Calculated properties

Na2O [Pn-3m] was studied in r2SCAN, where its volume of the unit cell equals 124.1 Å³, its number of atoms in the cell equals 6 and its volume per atom equals 20.69 Å³.

FeVO4-II was studied in r2SCAN+U, where its volume of the unit cell equals 286.6 Å³ and its number of atoms in the cell equals 24.

ordered Ba0.5Sr0.5TiO3 [Fm-3m] was studied in PBEsol (remark: doubtful: the cells may differ in a second way, such as a distortion that only some of them made, so their differences needn't come from the stated change), where its volume of the unit cell (40 atoms) equals 486.2 Å³.

Within LDA, MgTe [F-43m] is found to have a volume of the unit cell of 259.9 Å³ and a number of formula units Z of 4.